We ran r²SCAN on orthorhombic NbMnSi in Pnma and found that its electronic DOS at the Fermi energy is 0.30 per eV per atom.
When triclinic GaPSeS₃ in P1 is calculated with r²SCAN, the average Bader charge of Ga is 1.24 e, the average Bader charge of P is 1.28 e, the average Bader charge of Se is -0.38 e and the average Bader charge of S is -0.71 e.
When tetragonal Au₂AgSb₂Sn in P4̄m2 is calculated with LDA (remark: doubtful: it includes the strain energy of another functional's geometry), the enthalpy of formation is 0.1 eV/atom.
We ran TM on a neutral Au vacancy (site 2 of 3) in Au6Si in P4/mmm (28-atom cell, Si-rich) (remark: doubtful: it includes the strain energy of another functional's geometry) and found that its defect formation energy is 1.0 eV.